Calculated properties

Crystal  Symmetry  System  Functional  Result
monoclinic Pa₂Tl₃LiSe₆  C2/m  -  r2SCAN+rVV10 shifted to the HSE06 gap  computed E_onset − Eg 0.30 eV; photon energy at which the direct absorption coefficient reaches 10 μm⁻¹ 4.00 eV; direct optical absorption coefficient α at λ = 589 nm 0.00 per μm; η_max of an ideal 0.5 μm thick solar cell (direct transitions only) 13.9 %
orthorhombic Cd₂Zn₂SSe₂Te  Amm2  -  DFT (PBEsol)  computed energy gap 0.35 eV
Ru3ZnSi2  P4/mmm  -  DFT (PBEsol)  density of states within about 0.2 eV of the Fermi energy 0.642 states/eV per atom; GH 108.9 GPa; modulus of elasticity (Hill average) 284.1 GPa; C11 418.9 GPa; C12 174.7 GPa; C13 157.7 GPa
orthorhombic CuNi₃  Pmmn  -  r2SCAN with spin–orbit coupling  spin-only saturation magnetization μ₀M_s 0.51 T
orthorhombic FeOF  Pmmn  -  r2SCAN+U+rVV10  nearest-neighbour Fe–O distance 1.96 Å; nearest-neighbour Fe–F distance 1.97 Å
tetragonal RhRb₄GeCl₁₂  P4/mmm  -  r2SCAN+rVV10  conduction-band effective mass 10.00 m_0
tetragonal KRb₂TeH  P4/mmm  +1% uniaxial strain along [100]  r2SCAN meta-GGA  lowest zone-center optical phonon frequency (negative if imaginary) 39.28 1/cm; average high-frequency dielectric constant 3.566; n_avg (long-wavelength limit, mean over directions) 1.888
rhombohedral KPF₆  R3̄  +5.4% shear strain between [0001] and [11-20]  r2SCAN meta-GGA  conduction-band effective mass 0.60 m_0